DFT results

BaGa2GeS6 (P1) was studied in HSEsol, where its cell volume (10 atoms) equals 227.8 Å³ and its volume per atom equals 22.78 Å³.